DFT results

| crystal | symmetry | method | density of states at the Fermi level [per eV per atom] |
|---|---|---|---|
| Mg-Ni-Pt compound MgNiPt2 | #139 | r2SCAN | 0.63 |
| Ti2WSi2 | P4/mbm | r2SCAN | 0.31 |
| Ca4Mn3TiO10 (calcium manganese titanium oxide) | #1 | r2SCAN+U | 0.045 |
| Cu8Sb (copper antimonide) | #139 | r2SCAN | 0.31 |
| La-Ni-Sn compound La3Ni3Sn | #176 | r2SCAN | 0.60 |
| V-Rh-Pt compound V2RhPt9 | #123 | r2SCAN | 1.08 |
| ordered Ba3PI1.5Cl0.5 | #12 | r2SCAN+rVV10 | 0.41 |
| Fe-Rh-Al compound FeRh6Al5 | #65 | r2SCAN | 0.24 |
| SrRhPb | C2/m | r2SCAN | 0.45 |
| V-Mn-Fe compound VMnFe2 | #216 | r2SCAN | 0.64 |
| Co-Rh-Ga compound Co2RhGa4 | #139 | r2SCAN | 0.37 |
| Sc4PdCuGa2 | R-3m | r2SCAN | 0.49 |
| RhCuGe2 (rhodium copper germanide) | #26 | r2SCAN | 0.28 |
| Re4LaGeSi | #38 | r2SCAN | 0.48 |
| Ca6Pt2O (calcium platinum oxide) | #14 | r2SCAN | 0.32 |
| Ta-V-Rh compound Ta5VRh2 | #115 | r2SCAN | 0.42 |
| MgRh6Bi4 | P-6m2 | r2SCAN | 0.56 |
| rock-salt ErSb | Fm-3m | r2SCAN+rVV10 | 0.11 |
| AgSn3Se4 (silver tin selenide) | #139 | r2SCAN+rVV10 | 0.35 |
| Mo5Re24 | I-43m | r2SCAN | 0.94 |
| Y-Cu-Al compound YCuAl2 | #63 | r2SCAN | 0.49 |
| Mg-Cu compound MgCu3 | #194 | r2SCAN | 0.25 |
| Lu-Pt compound Lu3Pt | #62 | r2SCAN | 0.95 |
| Pd4Zn3 | R-3 | r2SCAN | 0.39 |